Computed values

| compound | space group | theory | volume [Å³ per atom] |
|---|---|---|---|
| Pd1 Sr1 | Pm-3m | GGA-PBE | 26 |